DFT results

compound & space group & functional & σaa/τ at zero doping and T = 300 K [×10¹⁸ per Ω m s] & σaa/τ at zero doping and T = 600 K [×10¹⁸ per Ω m s] & σaa/τ at zero doping and T = 900 K [×10¹⁸ per Ω m s] & undoped conductivity σ along lattice vector b divided by scattering time τ at 300 K [×10¹⁸ per Ω m s] & undoped conductivity σ along lattice vector b divided by scattering time τ at 600 K [×10¹⁸ per Ω m s] & undoped conductivity σ along lattice vector b divided by scattering time τ at 900 K [×10¹⁸ per Ω m s] \\
\hline
YMoB4 & Pbam & HSE06 + spin-orbit coupling & 0.00014 & 0.072 & 0.70 & 8.6e-05 & 0.045 & 0.45 \\